{"formula": "monoclinic NaSbSe2", "sg": "No. 15", "xc": "r2SCAN", "volume of the conventional unit cell [Å³]": 438.1, "number of atoms in the cell": 16, "volume per atom [Å³]": 27.38}
{"formula": "Mg2La2ZnCdIn2", "sg": "P-4m2", "xc": "r²SCAN+D3(BJ)+SOC", "volume of the conventional unit cell [Å³]": 198.0, "number of atoms in the cell": 8}